DFT results

| formula | symmetry | functional | result |
|---|---|---|---|
| Al4Ga3MgLa2 | P-4m2 | r2SCAN meta-GGA | 5d orbital population per La atom (occupied states) 2.3; barycentre of the filled part of the La 5d band referenced to the Fermi energy -2.38 eV; 4f orbital population per La atom (occupied states) 0.2; barycentre of the filled part of the La 4f band referenced to the Fermi energy -1.47 eV; 4s orbital population per Ga atom (occupied states) 1.0; barycentre of the filled part of the Ga 4s band referenced to the Fermi energy -7.21 eV |
| BeZnSe2 | Pmn21 | r2SCAN meta-GGA | 3d orbital population per Zn atom (occupied states) 10; VBM-referenced center of mass of the occupied Zn 3d partial DOS -6.51 eV; 4p orbital population per Se atom (occupied states) 4.8; VBM-referenced center of mass of the occupied Se 4p partial DOS -2.75 eV |
| LiGa(BO3)(OH)·H2O | Cc | r2SCAN+rVV10 | 4s orbital population per Ga atom (occupied states) 0.5; VBM-referenced center of mass of the occupied Ga 4s partial DOS -5.80 eV; 4p orbital population per Ga atom (occupied states) 0.8; VBM-referenced center of mass of the occupied Ga 4p partial DOS -3.40 eV; 1s orbital population per H atom (occupied states) 0.3; VBM-referenced center of mass of the occupied H 1s partial DOS -5.67 eV |
| Sn3CuNb5 | P63/mcm | r2SCAN meta-GGA | 5p orbital population per Sn atom (occupied states) 2.8; barycentre of the filled part of the Sn 5p band referenced to the Fermi energy -3.44 eV |
| Pb(AsF6)F | P-1 | r2SCAN+rVV10 | 4p orbital population per As atom (occupied states) 0.9; VBM-referenced center of mass of the occupied As 4p partial DOS -5.87 eV; 2p orbital population per F atom (occupied states) 5.5; VBM-referenced center of mass of the occupied F 2p partial DOS -2.82 eV |
| Mg(ClO2)2·6H2O | P42/nmc | r2SCAN+rVV10 | 1s orbital population per H atom (occupied states) 0.3; VBM-referenced center of mass of the occupied H 1s partial DOS -7.90 eV; 3p orbital population per Cl atom (occupied states) 3.6; VBM-referenced center of mass of the occupied Cl 3p partial DOS -5.39 eV; 2p orbital population per O atom (occupied states) 4.9; VBM-referenced center of mass of the occupied O 2p partial DOS -4.17 eV |
| Ga2ScLa3 | Ibam | r2SCAN meta-GGA | 4s orbital population per Ga atom (occupied states) 1.2; barycentre of the filled part of the Ga 4s band referenced to the Fermi energy -5.84 eV; 4p orbital population per Ga atom (occupied states) 2.3; barycentre of the filled part of the Ga 4p band referenced to the Fermi energy -1.25 eV |
| Sr2Ru2P2N | C2/m | r2SCAN meta-GGA | 4d orbital population per Ru atom (occupied states) 7.3; barycentre of the filled part of the Ru 4d band referenced to the Fermi energy -3.46 eV; 3p orbital population per P atom (occupied states) 3.9; barycentre of the filled part of the P 3p band referenced to the Fermi energy -4.15 eV; 2p orbital population per N atom (occupied states) 4.2; barycentre of the filled part of the N 2p band referenced to the Fermi energy -5.03 eV |